Computed values

We ran r²SCAN on Ca₃UO₆ (space group R-3, rhombohedral) and found that its density is 4.95 g/cm³, its energy above competing phases is -44 meV/atom and its cohesive energy is 6.30 eV/atom.

We ran PBEsol on YThFe₄Ge₄ (space group P4/mmm, tetragonal) and found that its density is 8.75 g/cm³ and its states at Fermi level is 0.82 per eV per atom.

When TiVAs2 (space group P-3m1) is calculated with r²SCAN, the density is 5.98 g/cm³, the energy above competing phases is 6 meV/atom, the cohesive energy is 4.63 eV/atom and the states at Fermi level is 0.53 per eV per atom.

We ran r²SCAN on NaGaSnO₄ (space group P2₁/m, monoclinic) and found that its density is 5.02 g/cm³, its energy above competing phases is 60 meV/atom and its cohesive energy is 4.57 eV/atom.

When Pt₂InSn (space group P-6m2, hexagonal) is calculated with PBEsol, the density is 12.96 g/cm³ and the states at Fermi level is 0.35 per eV per atom.

When MoCoAgCu (space group F-43m, cubic) is calculated with PBEsol, the density is 10.23 g/cm³, the mean distance to the nearest neighbour is 2.581 Å, the lattice constant a is 5.961 Å and the mean distance from the Ag site to its 12 nearest neighbours is 2.714 Å.

We ran PBE on ThPt (space group Pnma, orthorhombic) and found that its density is 14.36 g/cm³, its energy above competing phases is 10 meV/atom, its cohesive energy is 7.11 eV/atom and its states at Fermi level is 0.89 per eV per atom.

We ran r2SCAN+rVV10 on Zn2In2S5 (space group R3m) and found that its density is 4.41 g/cm³, its energy above competing phases is 80 meV/atom and its cohesive energy is 3.46 eV/atom.